At the r2SCAN+rVV10 level, Heusler HfNi2Ga shows a unit cell volume of 215.8 Å³ and a number of formula units Z of 4. According to PET-OMat-S (machine-learned potential), tetragonal W-Mo compound W2Mo3 (I4/mmm) has a unit-cell volume of 159.4 Å³ and a number of formula units Z of 2. At the HSE06+D3 level, ilmenite-type TlSbO3 (R-3) shows a cell volume (hexagonal axes) of 512.1 Å³ and a number of atoms in the cell of 30. At the r2SCAN+rVV10 level, trigonal magnesium zinc chloride (Mg2ZnCl6) (P-31m) shows a unit cell volume of 195.3 Å³ and a number of atoms in the cell of 9. According to PBEsol, rhombohedral titanium sulfide (TiS) (R-3m) has a cell volume (hexagonal axes) of 263.6 Å³ and a number of atoms in the cell of 18. At the MACE-MPA-0 (machine-learned potential) level, celestine (SrSO4) (Pnma) shows a unit cell volume (Z = 4) of 323.1 Å³ and a volume per atom of 13.46 Å³. At the PBE+U level, LiLaNi2F8 (I422) shows a unit-cell volume (Z = 2) of 311.3 Å³. According to HSE06, orthorhombic NaSi2N3 (Cmc21) has a cell volume V of 252.5 Å³ and a number of formula units Z of 4. At the r2SCAN level, monoclinic HfZr2SiO8 (Pm) shows a volume of the unit cell (12 atoms) of 138.1 Å³ and a volume per atom of 11.51 Å³. At the SCAN level, hafnium zirconium oxide (HfZrO4) (R-3m) shows a unit cell volume (hexagonal axes, 18 atoms) of 193.2 Å³. At the r2SCAN level, monoclinic magnesium ruthenium germanide (Mg2RuGe2) (C2/m) shows a unit cell volume (20 atoms) of 358.4 Å³. According to r2SCAN, orthorhombic Na-Pt-Ga compound NaPtGa (Pnma) has a conventional cell volume (12 atoms) of 223.0 Å³. According to HSE06, Ba2CaB2SeS5 (Cm) has a cell volume (Z = 2) of 545.1 Å³. According to PBEsol, TaNbWSi6 (Fmm2) has a volume of the unit cell (36 atoms) of 505.9 Å³ and a volume per atom of 14.05 Å³. At the AM05 level, monoclinic Na2In2SiS6 (Cc) shows a cell volume of 1130 Å³, a number of atoms in the cell of 44 and a volume per atom of 25.68 Å³. According to OFR2, monoclinic sodium cadmium tin sulfide (Na2CdSnS4) (C2) has a volume of the conventional unit cell of 416.6 Å³ and a number of formula units Z of 2.